{"formula": "InSc3O6", "sg": "R3, no. 146", "case": "temperature: 900, carriers: electrons, doping: 19", "xc": "r2SCAN", "AMSET-calculated n-type mobility at 900 K along the axis with the second-highest mobility [cm²/Vs]": 3, "relative contribution of polar optical phonons to electron scattering in the pure crystal at 900 K [%]": 98, "inverse electron lifetime due to polar phonons in the impurity-free crystal at 900 K [per ps]": 488.3, "AMSET carrier mobility at an n-type doping level of 10¹⁹ cm⁻³ and T = 900 K [cm²/Vs]": 3, "electrical conductivity σ calculated with AMSET for 10¹⁹ cm⁻³ electron doping at 900 K [S/cm]": 4, "n-type PF_max at 900 K (AMSET, best axis) [μW/(cm K²)]": 3.2}